compound  method  remark  result
Au(111) on a SiC(110) [F-43m] substrate  r²SCAN+rVV10  this method failed a lab check: work of separation  interfacial work of separation 2.25 J/m2
rhombohedral MoS2(0001) on a PbF2(111) substrate  r²SCAN+rVV10  -  interfacial work of separation 0.301 J/m2; shortest interatomic distance across the interface 3.06 Å; interface dipole potential step ΔV -0.179 eV
LiF(100) on an AgLaOS(102) substrate  r²SCAN+rVV10  -  interfacial work of separation 0.538 J/m2; shortest interatomic distance across the interface 1.96 Å; interface dipole potential step ΔV -0.565 eV
Ti5Se4(110) on a Ru(10-10) substrate  r²SCAN+rVV10  -  interfacial work of separation 2.71 J/m2; shortest interatomic distance across the interface 2.43 Å; contact potential difference V_CPD -1.34 eV
Ca3SiO(100) on a rhombohedral BaTiO3(11-20) substrate  r²SCAN+rVV10  -  interfacial work of separation 1.06 J/m2; shortest interatomic distance across the interface 2.11 Å
Sc(0001)–LaInO3(001) interface  r²SCAN+rVV10  the interface didn't stay intact; this method failed its lab check  interfacial work of separation 4.32 J/m2; effective work of adhesion min(W_sep, 2γ_metal) 3.00 J/m2; contact angle θ 0 °
Nb3Si2(100) on a MgMoN2(0001) substrate  r²SCAN+rVV10  this method failed a lab check: work of separation  interfacial work of separation 3.15 J/m2
Nb3Sn(110) on a Dy2O3(110) substrate  r²SCAN+rVV10  this method failed a lab check: work of separation  interfacial work of separation 2.22 J/m2
Rh(111)–SrO(001) interface  r²SCAN+rVV10  this method failed a lab check: a work of adhesion's change between two substrates  interfacial work of separation 1.07 J/m2; effective work of adhesion min(W_sep, 2γ_metal) 1.07 J/m2; contact angle θ 127 °
ZnTe(110) on a TeO2(101) substrate  r²SCAN+rVV10  -  interfacial work of separation 0.264 J/m2; shortest interatomic distance across the interface 1.94 Å; interface dipole potential step ΔV 0.587 eV
Pnma MoO3(100) on Fm-3m SrF2(111)  r²SCAN+rVV10  -  interfacial work of separation 0.267 J/m2; shortest interatomic distance across the interface 2.75 Å; interface dipole potential step ΔV -0.0776 eV
P4/nmm BiOCl(001) on Amm2 SrNb6O16(010)  r²SCAN+rVV10  -  interfacial work of separation 0.326 J/m2; shortest interatomic distance across the interface 2.72 Å; interface dipole potential step ΔV -0.931 eV
ThTe(100) on a LaNi2(100) substrate  r²SCAN+rVV10  -  interfacial work of separation 3.08 J/m2; shortest interatomic distance across the interface 2.47 Å; contact potential difference V_CPD 0.512 eV
Ba2ZrO4(110) on a TaON(100) substrate  r²SCAN+rVV10  -  interfacial work of separation 1.79 J/m2; shortest interatomic distance across the interface 1.85 Å; interface dipole potential step ΔV -1.46 eV
Bi2Se3(0001) on a KDyS2(0001) substrate  r²SCAN+rVV10  -  interfacial work of separation 0.290 J/m2; shortest interatomic distance across the interface 3.45 Å; interface dipole potential step ΔV 2.23 eV
Hf5Te4(110) on a SrO(100) substrate  r²SCAN+rVV10  this method failed a lab check: work of separation  interfacial work of separation 0.92 J/m2